1. tetragonal ZrNbMn₂ (P4/mmm): r2SCAN meta-GGA d ln M/d ln V 1.19, B 91.0 GPa